Sr₆Zn₅In (Cmmm) by r²SCAN => unit-cell volume (24 atoms) 722.9 Å³
CaAgAu₄In₂ (R3̄m) by r²SCAN => unit-cell volume (hexagonal axes, Z = 3) 493.4 Å³
B2 FeCo (Pm-3m) by r²SCAN => cell volume 22.87 Å³, number of atoms in the cell 2
AgAu4Bi (P6/mmm) by r²SCAN => unit cell volume (6 atoms) 118.7 Å³, volume per atom 19.78 Å³
VAuZn2 (P4/mmm) by PBEsol => volume of the unit cell 57.49 Å³, number of atoms in the cell 4
rock salt magnesium selenide by PET-MAD-S 1.6 (machine-learned potential) => conventional cell volume (8 atoms) 164.2 Å³
AgInSeS (I212121) by MACE-MPA-0 (machine-learned potential) => conventional cell volume 434.6 Å³, number of atoms in the cell 16
GaAl₃PN₃ (Pm) by LDA => unit-cell volume 99.43 Å³, number of atoms in the cell 8, volume per atom 12.43 Å³
HfZrTi₂O₈ (Pmmm) by r2SCAN+rVV10 => unit cell volume 138.5 Å³, number of formula units Z 1, volume per atom 11.54 Å³
RuZn (Pm3̄m) by MS-PBEl => unit cell volume (Z = 1) 26.91 Å³, volume per atom 13.45 Å³
Ag₂Se (silver selenide) (Pn3̄m) by AM05 => unit-cell volume (Z = 2) 185.6 Å³
Pt₄NiAl₄Co (Amm2) by r²SCAN => unit-cell volume (Z = 2) 273.8 Å³
Fr₂AmF₇ (C2/c) by r²SCAN => unit cell volume 751.6 Å³, number of formula units Z 4
CaZnGe (P6₃/mmc) by SevenNet-0 (machine-learned potential) => unit cell volume 132.4 Å³, number of formula units Z 2, volume per atom 22.06 Å³
Ag₉Zn₂Si₂ (I4̄3m) by r²SCAN => cell volume 855.4 Å³, number of atoms in the cell 52
ScHfIr₂ (Cmmm) by MACE-MPA-0 (machine-learned potential) (remark: doubtful: it relaxed to a cell whose proportions differ from the given one's by over 8%) => unit cell volume 138.1 Å³, number of formula units Z 2, volume per atom 17.26 Å³
Pd₆AlIn (Fm3̄m) by optB86b-vdW => unit cell volume 490.2 Å³, number of formula units Z 4, volume per atom 15.32 Å³
RuPt₇ (Fm3̄m) by PBEsol => cell volume V (Z = 4) 474.3 Å³, volume per atom 14.82 Å³
cubic perovskite KMnF3 (Pm-3m) by PBE => conventional cell volume 75.92 Å³, number of formula units Z 1
Rb₃(OH)₃·2H₂O (P1) by r2SCAN+rVV10 => unit cell volume 181.8 Å³, number of atoms in the cell 15, volume per atom 12.12 Å³
Ca2NiTeO6 (P21/c) by r2SCAN+U => unit-cell volume (Z = 2) 232.4 Å³, volume per atom 11.62 Å³
B₈N₇P (Fmm2) by LDA => volume of the conventional unit cell (Z = 4) 611.9 Å³
CdGe2I6 (C2/m) by SCAN+rVV10 => cell volume V (18 atoms) 649.3 Å³
Re₃Fe₃AlGa (Fmmm) by PET-OMat-S (machine-learned potential) => unit cell volume 864.5 Å³, number of atoms in the cell 64